Computed values

According to r²SCAN+rVV10, In4As3P (Pmm2) (calculated at 300 K) has a lattice thermal conductivity (kL) of 28 W/(m·K), an isotopically pure lattice thermal conductivity of 28 W/(m·K), a phonon thermal conductivity κph in grains of size 100 nm of 6.5 W/(m·K), a lattice thermal diffusivity of 19 mm²/s, an isochoric heat capacity Cv of 1.42 MJ/(m³ K) and a heat-capacity-weighted relative anharmonic linewidth (% of phonon frequency) of 0.89.
At the HISS level, SnInCa (P63/mmc) (2 GPa) shows a calculated energy gap of 0.00 eV.
According to r2SCAN, CuPtRh2 (R3m) has an interband part of Im ε(ω) at a photon energy of 0.5 eV of 225, an interband part of Im ε(ω) at a photon energy of 0.75 eV of 125, an interband part of Im ε(ω) at a photon energy of 1 eV of 66, an interband part of Im ε(ω) at a photon energy of 1.25 eV of 40, an interband part of Im ε(ω) at a photon energy of 1.5 eV of 33 and an interband part of Im ε(ω) at a photon energy of 2 eV of 22.
At the MACE-MPA-0 (machine-learned potential) level, AlRu2LaO6 (Pmn21) (remark: without LO-TO splitting) shows a highest phonon wavenumber at q = 0 (without LO–TO splitting) of 595 cm⁻¹.
According to r2SCAN, UTl2O6 (P321) has a modulus of elasticity in shear of 13 GPa and a Young's modulus of elasticity of 37 GPa.
At the r²SCAN+rVV10 level, V5Ge3 (P63/mcm) (remark: the magnetic order is undecided) shows a highest magnetic moment on any atom of 1.41 Bohr magnetons, a saturation magnetization of 0.16 T and a magnitude of the spin polarization at the Fermi level of 18 %.
At the r²SCAN + spin-orbit coupling level, Tl2PO3 (Pbca) shows a SOC-induced valence-band spin splitting of 0.00 meV, a valence-band spin-splitting coefficient α of 0.00 eV Å, a spin splitting of the conduction band of 0.00 meV and a conduction-band spin-splitting constant α of 0.00 eV Å.
At the r²SCAN+rVV10 level, La2NiSb2 (P63/mmc) shows a formation energy of -1.17 eV/atom.
According to HSE06, ZrAgGe2O7 (C2) has a calculated energy gap of 2.06 eV.
According to r²SCAN+rVV10 shifted to the HSE06 gap, Na3K5Cl8 (R-3m) has a n∞ of 1.56, an optical permittivity ε_opt of 2.44, an index of refraction at 589 nm of 1.58, a birefringence in the long-wavelength limit of 0.001, a Δn at 589 nm of 0.001 and a V-number of 50.
According to r²SCAN with HSE06 band edges, As on Se's site in ScSe2 (C2/m) (site 4i at 0.46 0 0.79, in the growth that favours it most) has an energy of formation for net charge +1 with the electron chemical potential at the VBM of 1.67 eV, an energy of formation for net charge 0 with the electron chemical potential at the VBM of 1.75 eV and an energy of formation for net charge -1 with the electron chemical potential at the VBM of 2.35 eV.
According to r²SCAN+rVV10, Ga2SrBa2As4 (C2/m) (calculated at 300 K) has a median velocity of phonons carrying heat along the worst-conducting direction of 1.4 km s⁻¹ and a median lifetime of heat-carrying phonons along the direction of lowest thermal conductivity of 12 ps.